Computed values

We ran PET-MAD-S 1.6 (machine-learned potential) on CaCuAs [#194] and found that its unit cell volume (6 atoms) is 119.3 Å³ and its volume per atom is 19.88 Å³.

We ran r2SCAN+SOC on Np [#129] and found that its unit cell volume is 72.95 Å³ and its number of atoms in the cell is 4.